DFT results

We ran r2SCAN on SnGaZr4N2 [P-6m2, no. 187] and found that its reflectance (450 nm) is 56 %, its reflectance (550 nm) is 55 %, its reflectance (633 nm) is 51 % and its reflectance (650 nm) is 51 %.

When ordered Ba0.5Ca0.5PdAs [P-3m1, no. 164] is calculated with r2SCAN, the reflectance (450 nm) is 42 %, the reflectance (550 nm) is 37 %, the reflectance (633 nm) is 41 % and the reflectance (650 nm) is 42 %.

We ran r2SCAN on Ga6Mg2Y [P6/mmm, no. 191] and found that its reflectance (450 nm) is 71 %, its reflectance (550 nm) is 72 %, its reflectance (633 nm) is 70 % and its reflectance (650 nm) is 71 %.

We ran r2SCAN on BiSnMg4 [C2/c, no. 15] and found that its reflectance (450 nm) is 61 %, its reflectance (550 nm) is 60 %, its reflectance (633 nm) is 52 % and its reflectance (650 nm) is 51 %.